DFT results

Crystal, Symmetry, Functional, Result
magnesium zinc oxide (Mg5Zn2O7), "R-3m, #166", MACE-MPA-0 (machine-learned potential), "cell volume V (hexagonal axes, Z = 3) 411.5 Å³; volume per atom 9.798 Å³"
GeTe, Cmcm, PET-MAD-S 1.6 (machine-learned potential), cell volume V (Z = 4) 216.9 Å³